Computed values

Q: What does DFT (PBEsol) give for Y2Pt2Au [Immm]?
A: The conventional cell volume (Z = 2) is 206.9 Å³ and the volume per atom is 20.69 Å³.

Task: estimate the DFT (PBEsol) result for NbN [Fm-3m].
Answer: volume of the conventional unit cell (8 atoms) 83.95 Å³

Q: What does SG4 give for BaNiSn3 [I4mm]?
A: The unit cell volume (10 atoms) is 247.0 Å³.

Task: estimate the hybrid DFT (HSE06) result for Na2Ba2YB3N6 [Fmmm].
Answer: cell volume (Z = 4) 854.6 Å³

Task: estimate the r²SCAN+U result for Tl2MnCrF6 [I4/mmm].
Answer: volume of the unit cell 307.2 Å³ and number of formula units Z 2

Q: What does DFT (r2SCAN) give for LaIr5Pd2Ga9 [I4mm]?
A: The unit-cell volume is 532.1 Å³ and the number of atoms in the cell is 34.

Task: estimate the DFT (r2SCAN) result for BaNiAlSi2 [P4/nmm].
Answer: cell volume V 202.9 Å³ and number of atoms in the cell 10

Q: What does DFT (r2SCAN) give for Sc2WO5 [C2/m]?
A: The unit cell volume (64 atoms) is 741.8 Å³ and the volume per atom is 11.59 Å³.